First-principles data

| Crystal | Symmetry | Theory | Result |
|---|---|---|---|
| BaMg6Si2As2 | I4/mmm | r2SCAN | calculated band gap 0.76 eV |
| FeNbTe3 | P2_1/m | r²SCAN+rVV10 | vibrational free energy (50 K) 25 meV/atom; vibrational free energy (100 K) 20 meV/atom; vibrational free energy (200 K) -4 meV/atom; vibrational free energy (298 K) -39 meV/atom; vibrational free energy (600 K) -189 meV/atom; vibrational free energy (1000 K) -448 meV/atom |